Compound & Space group & Method & Result \\
\hline
Be4Si2PN7 & C2 & r2SCAN & unit cell volume (28 atoms) 226.5 Å³; volume per atom 8.090 Å³ \\
Li9Sr8MgGa8Al12Si2N31 & P1 & r2SCAN & volume of the conventional unit cell (Z = 1) 844.9 Å³ \\
Zn4NiAu & P4/mmm & r²SCAN-L & unit-cell volume (Z = 1) 84.21 Å³ \\
SiO2 & Pccn & optB88-vdW & cell volume V 330.8 Å³; number of atoms in the cell 24; volume per atom 13.78 Å³ \\
Ba3CoON2 & P4/mmm & r2SCAN & volume of the conventional unit cell 152.5 Å³; number of atoms in the cell 7 \\
Pb2GeSn & R-3m & PET-OMAD-S (machine-learned potential) & cell volume (hexagonal axes) 835.2 Å³; number of formula units Z 6; volume per atom 34.80 Å³ \\
MgSnP2 & I-42d & PBEsol & conventional cell volume (Z = 4) 397.3 Å³; volume per atom 24.83 Å³ \\
TlV5S8 & Cm & r2SCAN & unit-cell volume (28 atoms) 513.0 Å³ \\
PtAu4Ag4 & I4/mmm & EAM (force field) & cell volume (18 atoms) 296.2 Å³ \\
Ca4Ga5As & Pm & r2SCAN & volume of the unit cell 1818 Å³; number of atoms in the cell 80; volume per atom 22.73 Å³ \\
Ga3BN2P2 & P-4m2 & HSE06 & unit cell volume 107.2 Å³; number of atoms in the cell 8 \\
Zr3CoNi2Al3 & P-62m & PBEsol & unit cell volume 139.5 Å³; number of formula units Z 1 \\
Ra2GdUO6 & Fm-3m & r²SCAN+U & volume of the unit cell (Z = 4) 699.2 Å³ \\
MgCd3S3Se & Pm & LDA & unit cell volume 195.4 Å³; number of formula units Z 1 \\
TaRuRhAl & P4mm & r2SCAN & cell volume V (Z = 1) 58.10 Å³ \\
Sc4Au6CuPd & I4mm & HSE06 & cell volume V 427.5 Å³; number of atoms in the cell 24 \\
Mo3O8F2 & P1 & r2SCAN & unit cell volume (13 atoms) 168.7 Å³; volume per atom 12.98 Å³ \\
NaTlBi2 & P4/mmm & r²SCAN+rVV10 & volume of the conventional unit cell 117.4 Å³; number of formula units Z 1 \\
ordered IrGe0.25Si0.75 & R3 & MACE-MPA-0 (machine-learned potential) & unit cell volume (hexagonal axes) 325.3 Å³; number of atoms in the cell 24 \\
Cd2HgTe3 & Cc & r2SCAN & volume of the conventional unit cell (24 atoms) 848.5 Å³; volume per atom 35.36 Å³ \\
Sr2PdCd & P4/mmm & r2SCAN & cell volume V (Z = 1) 115.7 Å³; volume per atom 28.92 Å³ \\
CsRu2P2 & I4/mmm & r²SCAN+rVV10 & unit-cell volume 224.5 Å³; number of formula units Z 2 \\
HfSnSi2CGe3 & Cm & PBEsol & cell volume 313.8 Å³; number of formula units Z 2 \\
Rb2WBr6 & Fm-3m & PBE & conventional cell volume 1235 Å³; number of formula units Z 4 \\
CaCl2-type CaBr2 & Pnnm & optB88-vdW & unit-cell volume (Z = 2) 193.9 Å³ \\
RaPbBr4 & R-3m & r2SCAN & cell volume (hexagonal axes, 18 atoms) 667.8 Å³ \\
MgZrSi2O7 & C2 & HSE06 & volume of the conventional unit cell (Z = 2) 252.5 Å³ \\
KMnVO4 & P321 & r²SCAN+U & cell volume V (14 atoms) 228.1 Å³ \\
NaVCl3 & Cmcm & PBE & volume of the unit cell (Z = 4) 503.6 Å³ \\
Mg2PdIn & P4/mmm & LDA & cell volume V 69.92 Å³; number of atoms in the cell 4 \\
InSeI & C2/m & LDA & volume of the conventional unit cell (Z = 4) 386.8 Å³ \\
Ti4Mo3 & Cm & PET-MAD-S 1.6 (machine-learned potential) & unit cell volume 230.1 Å³; number of formula units Z 2 \\